{"compound": "HfSiC2", "space_group": "P3m1, no. 156", "method": "DFT-PBEsol", "mean atomic volume [A^3/atom]": 13.0}
{"compound": "LaCuCd", "space_group": "P-62m, no. 189", "method": "linear response in r2SCAN", "λep (r2SCAN)": 0.72}
{"compound": "Li4ZnF6", "space_group": "R3, no. 146", "method": "DFT-r2SCAN", "ρ [g/cm3]": 3.39, "cohesive energy [eV per atom]": 4.17}
{"compound": "LiCuSn", "space_group": "F-43m, no. 216", "method": "DFT-r2SCAN", "computed electronic band gap [eV]": 0.00}
{"compound": "Mg2IrH7", "space_group": "R-3m", "method": "DFT-r2SCAN", "formation energy from the elements [eV per atom]": -0.38}
{"compound": "HfAu3", "space_group": "Pmmn, no. 59", "method": "DFT-r2SCAN", "formation energy from the elements [eV per atom]": -0.51}
{"compound": "BaLaGaO4", "space_group": "I4mm, no. 107", "system": "+3% uniaxial deformation along [001], cell otherwise fixed", "method": "HSE06@PBE", "computed electronic band gap [eV]": 4.24}
{"compound": "NaTl2RhF6", "space_group": "Fm-3m, no. 225", "method": "DFT-r2SCAN", "modulus of rigidity (G) [GPa]": 22.9, "elastic modulus [GPa]": 60}
{"compound": "ZrVC2", "space_group": "P4/mmm", "method": "DFT-r2SCAN", "formation energy from the elements [eV per atom]": -0.59}
{"compound": "Mg–As complex in Al8Ga28N36", "method": "VASP (PBE+U)", "defect level above the VBM [eV]": 1.066, "peak temperature in the DLTS spectrum [K]": 538, "luminescence photon energy [eV]": 2.30, "radiative electron trapping coefficient [10⁻¹³ cm³/s]": 0.583}
{"compound": "Al3PSb2", "space_group": "Imm2, no. 44", "method": "DFT-PBEsol", "remark": "doubtful", "harmonic average of the effective mass of holes over crystal directions [m₀]": 0.218}
{"compound": "KCaI3 (potassium calcium iodide)", "space_group": "Cmcm, no. 63", "method": "DFT-HSE06", "computed minimum direct band gap [eV]": 4.77}
{"compound": "YNiIn2", "space_group": "Cmcm, no. 63", "method": "DFT-r2SCAN", "width of the photon-energy interval showing hyperbolic behaviour [eV]": 0.00, "chroma": 6, "lightness index L*": 77, "color coordinate a*": 0.00, "b* component in CIE L*a*b* color space": 6, "minimum plasma frequency over polarization directions [eV]": 3.20}
{"compound": "CsAuCl2", "space_group": "R-3m, no. 166", "system": "without spin polarization", "method": "r2SCAN+rVV10", "mean atomic volume [A^3/atom]": 33.1}
{"compound": "ZnSe (zinc selenide)", "system": "at 1 GPa", "observed": "ZnSe (F-43m) at ambient pressure: band gap = 2.8 eV (bulk)", "method": "GW (G0W0@PBEsol)", "computed lowest direct band-gap energy E_dir [eV]": 2.406}
{"compound": "BaSrI3", "space_group": "Cmc21, no. 36", "method": "r2SCAN+rVV10", "ρ [g/cm3]": 4.74, "formation energy with respect to competing phases [meV per atom]": 33, "cohesive energy [eV per atom]": 3.51}